Fe2InRh3 in P-3m1 was studied in PET-OMat-S (machine-learned potential), where its cell volume V (Z = 1) equals 88.52 Å³ and its volume per atom equals 14.75 Å³.